DFT results

r2SCAN predicts that trigonal Eu3Si6O9N4 in P3 (remark: the magnetic order is undecided) has a maximum local moment m_max of 6.81 μ_B, a μ_0M_s of 0.86 T and an E(lowest non-FM order) − E(FM) of 0.0 meV per magnetic atom.
r2SCAN predicts that cubic Ta6WAl intermetallic in Pm-3 has a Ta–Ta nearest-neighbor distance of 2.56 Å, a first-neighbor distance r(Ta–W) of 2.90 Å and a first-neighbor distance r(Ta–Al) of 2.91 Å.
r2SCAN+rVV10 predicts that orthorhombic potassium thallium iodide KTl4I5 in Immm has a square root of the per-axis mean-square displacement (MSD) of K at 298 K of 0.187 Å, a square root of the per-axis mean-square displacement (MSD) of Tl at 298 K of 0.195 Å and a square root of the per-axis mean-square displacement (MSD) of I at 298 K of 0.186 Å.
SCAN predicts that InPO4 in Cmmm (+1.8% shear strain between [010] and [100]) has a calculated energy gap of 1.84 eV. When unstrained InPO4 (Cmcm) is measured, the band gap is 3.8 eV.
r2SCAN gives orthorhombic Hf3Ga5 intermetallic in Cmcm an average net Bader charge per Hf atom of 1.37 e and an average net Bader charge per Ga atom of -0.82 e.
r2SCAN+rVV10 predicts that monoclinic Ca6As2PS in P2_1/c has a formation enthalpy of -1.44 eV atom⁻¹.
r2SCAN predicts that BaZrNbSe5 in P-1 has an average volume per atom of 27.3 A^3/atom.
r2SCAN+rVV10 with HSE06 band edges gives Ho(10-11) on top of ScPtSb(110) (remark: this method failed a lab check: a barrier's change between two metals on one substrate; 4f levels left out) an E_c − E_F at the interface of 0.682 eV and an E_F − E_v at the interface of 0.0949 eV.
r2SCAN gives rhombohedral CaCo2Zn intermetallic in R3m an abs. cross section per particle volume (small sphere in water, 400–700 nm) of 16 μm²/μm³ and an abs. cross section per particle volume (small sphere in water, 700–1350 nm) of 6.6 μm²/μm³.
r2SCAN+D3(BJ) predicts that a neutral v_Ag center in monoclinic yttrium silver sulfide YAgS2 in C2/m (32-atom cell, from the pure elements) has a ΔE_f of 1.26 eV.
r2SCAN gives monoclinic Y4N2S3 in C2/m (at 300 K) a κ_lat (a axis) of 7.0 W m-1 K-1, a LTC along the b-axis of 14 W m-1 K-1 and a κ_ph ∥ c of 7.4 W m-1 K-1.
r2SCAN predicts that monoclinic NH4Y(SO4)2·H2O in P2_1/c has a shear modulus of 19.1 GPa, a Young's modulus of 49.9 GPa, a Poisson's ratio of 0.31, a density of 2.76 g/cm³, an inverse volume compressibility of 39.5 GPa and an elastic anisotropy (universal index) of 1.3.
r2SCAN gives La2Rh4Bi3Sb in P-4m2 a first-neighbor distance r(Rh–Bi) of 2.65 Å, a first-neighbor distance r(Rh–Sb) of 2.65 Å and a first-neighbor distance r(La–Rh) of 3.51 Å.
r2SCAN gives V3Rh/ZnO(0001) a γ_int of -0.85 J m⁻².
r2SCAN gives Ti2InC MAX phase a superconducting transition temperature for μ* = 0.10 of 0.00 K and a superconducting transition temperature for μ* = 0.16 of 0.00 K.
r2SCAN gives the (101) facet of tetragonal manganese palladium germanide MnPd7Ge2 in I4/mmm a γ_surf of 1.40 J m⁻².